With r²SCAN, we obtain for Y₃Al₂Ge₄ (space group #2) an energy above the convex hull of 97 meV/atom, an E_coh of 4.53 eV atom⁻¹, a density of states at the Fermi level of 0.39 per eV per atom, a band-structure Sommerfeld coefficient γ_band of 8.28 mJ/(mol K²) and a mass density of 5.43 g/cm3.
Calculations on VPd3 (space group Pm-3m) (+2.4% biaxial strain in the (111) plane) with PBEsol+DMFT (remark: not the ground state) yield a linear specific heat coefficient γ of 77.88 mJ/(mol K²).
Calculations on YNbSn (space group #129) with PBEsol+DMFT yield a linear specific heat coefficient γ of 10.440 mJ/(mol K²).
Calculations on TiVN(100) (space group #129) (4.5 Å film) with PBEsol+DMFT yield a linear specific heat coefficient γ of 5.778 mJ/(mol K²).
Calculations on SrMg₄Au₅ (space group #123) with r²SCAN yield an energy above the convex hull of 46 meV/atom, an E_coh of 3.19 eV atom⁻¹, a density of states at the Fermi level of 0.35 per eV per atom, a band-structure Sommerfeld coefficient γ_band of 8.3 mJ/(mol K²), a mass density of 10.08 g/cm3 and a formation enthalpy with spin-orbit coupling of -0.620 eV atom⁻¹.
With GGA-PBEsol, we obtain for PdAl₂ (space group #189) an average linear thermal expansion coefficient at 300 K of 15.24 ×10⁻⁶ K⁻¹, a mean Gruneisen parameter ⟨γ⟩ (300 K) of 2.240, a C_P(T = 300 K) of 71.31 J/(mol K), a standard entropy at 298.15 K of 88.74 J/(mol K) and a lowest zone-center optical phonon frequency (negative if imaginary) of 34.38 1/cm.
With r²SCAN, we obtain for zirconium pyroarsenate (ZrAs2O7) (space group #15) a S_vib(50 K) of 15 J/(mol K), a S_vib(100 K) of 52 J/(mol K), a S_vib(200 K) of 129 J/(mol K), a S_vib(298 K) of 193 J/(mol K), a S_vib(600 K) of 335 J/(mol K) and a S_vib(1000 K) of 454 J/(mol K).
With PBEsol+DMFT, we obtain for YMoC₂ (space group #194) a linear specific heat coefficient γ of 3.868 mJ/(mol K²).
In experiments on ZnSnAs2 (I-42d), the heat capacity is 96.4 J/(mol K). Calculations on zinc tin arsenide (ZnSnAs2) (space group #115) with r2SCAN+rVV10 yield a C_v(50 K) of 32.8 J/(mol K), a C_v(100 K) of 64.4 J/(mol K), a C_v(200 K) of 88.0 J/(mol K), a C_v(298 K) of 94.0 J/(mol K), a C_v(600 K) of 98.4 J/(mol K) and a C_v(1000 K) of 99.2 J/(mol K).
Calculations on ZrTaFe₂Ir₂Ga₂ (space group #115) with PBEsol+DMFT yield a linear specific heat coefficient γ of 23.544 mJ/(mol K²).
With PBEsol+DMFT, we obtain for Ta₂VC₂Si (space group #107) a linear specific heat coefficient γ of 5.922 mJ/(mol K²).
With r²SCAN, we obtain for V₉Ir (space group #12) an energy above the convex hull of 0.0 meV/atom, an E_coh of 5.17 eV atom⁻¹, a density of states at the Fermi level of 1.15 per eV per atom, a band-structure Sommerfeld coefficient γ_band of 27.1 mJ/(mol K²), a mass density of 8.17 g/cm3 and a formation enthalpy with spin-orbit coupling of -0.252 eV atom⁻¹.
Calculations on Mo₂IrCo₅ (space group #38) (+1.5% shear strain between [010] and [100]) with PBEsol+DMFT yield a linear specific heat coefficient γ of 36.224 mJ/(mol K²).
With r²SCAN, we obtain for RuIr3 (space group I4/mmm) an energy above the convex hull of 4 meV/atom, an E_coh of 6.95 eV atom⁻¹, a density of states at the Fermi level of 0.83 per eV per atom, a band-structure Sommerfeld coefficient γ_band of 7.80 mJ/(mol K²), a mass density of 20.07 g/cm3 and a formation enthalpy with spin-orbit coupling of -0.045 eV atom⁻¹.
Calculations on Ba₃Pd₂Bi₄ (space group #12) with r2SCAN+rVV10 yield an energy above the convex hull of 45 meV/atom, an E_coh of 3.70 eV atom⁻¹, a density of states at the Fermi level of 0.44 per eV per atom, a band-structure Sommerfeld coefficient γ_band of 9.45 mJ/(mol K²), a mass density of 8.55 g/cm3 and a formation enthalpy with spin-orbit coupling of -0.831 eV atom⁻¹.
With r²SCAN, we obtain for ScPd₄Ga (space group #12) an energy above the convex hull of 78 meV/atom, an E_coh of 4.61 eV atom⁻¹, a density of states at the Fermi level of 0.34 per eV per atom, a band-structure Sommerfeld coefficient γ_band of 4.74 mJ/(mol K²) and a mass density of 9.65 g/cm3.
With r2SCAN, harmonic, we obtain for Cu₃SeBr₂ (space group #44) a high-to-low edge ratio of the lowest-lying vibrational band gap at the r2SCAN level (1 if no gap opens) of 1.06, a DFT-r2SCAN zero point energy of 23.1 meV/atom and a r2SCAN vibrational entropy at 298 K of 253.8 J/(mol K).
Calculations on Sc₂MgIn (space group #225) with r²SCAN yield an energy above the convex hull of 5 meV/atom, an E_coh of 3.40 eV atom⁻¹, a density of states at the Fermi level of 0.72 per eV per atom, a band-structure Sommerfeld coefficient γ_band of 6.84 mJ/(mol K²) and a mass density of 4.25 g/cm3.
Calculations on HfGa₂Al (space group #119) with r²SCAN yield an energy above the convex hull of 0.0 meV/atom, an E_coh of 4.35 eV atom⁻¹, a density of states at the Fermi level of 0.25 per eV per atom, a band-structure Sommerfeld coefficient γ_band of 2.36 mJ/(mol K²), a mass density of 8.51 g/cm3 and a formation enthalpy with spin-orbit coupling of -0.445 eV atom⁻¹.
Calculations on Li₂BaSiS₄ (space group #121) with r²SCAN yield a C_v(50 K) of 39.2 J/(mol K), a C_v(100 K) of 92.8 J/(mol K), a C_v(200 K) of 151.2 J/(mol K), a C_v(298 K) of 173.6 J/(mol K), a C_v(600 K) of 192.0 J/(mol K) and a C_v(1000 K) of 196.8 J/(mol K).
With PBEsol+DMFT, we obtain for Sc₂FePt (space group #123) a linear specific heat coefficient γ of 2.456 mJ/(mol K²).
With r²SCAN, we obtain for Li₄Pa₃HfSe₈ (space group #166) an energy above the convex hull of 44 meV/atom, an E_coh of 4.73 eV atom⁻¹, a density of states at the Fermi level of 0.34 per eV per atom, a band-structure Sommerfeld coefficient γ_band of 12.8 mJ/(mol K²), a mass density of 7.03 g/cm3 and a formation enthalpy with spin-orbit coupling of -1.471 eV atom⁻¹.
Experiment gives Co2B (I4/mcm) a standard entropy of 59.9 J/(mol K) (298 K). With r²SCAN, we obtain for dicobalt boride (Co2B) (space group #140) a S_vib(50 K) of 1.5 J/(mol K), a S_vib(100 K) of 11.1 J/(mol K), a S_vib(200 K) of 36.6 J/(mol K), a S_vib(298 K) of 58.8 J/(mol K), a S_vib(600 K) of 105.3 J/(mol K) and a S_vib(1000 K) of 142.2 J/(mol K).
Calculations on Y₂NiRh₄B₄ (space group #69) with PBEsol+DMFT at 600 K with a fixed double counting yield a magnetic-ion share of the DMFT DOS at the gap edge where that share is smaller (0 if gapless or if a wide band sets the gap) of 0.00 % and an electronic heat capacity coefficient by DMFT of 11 mJ/(mol K²).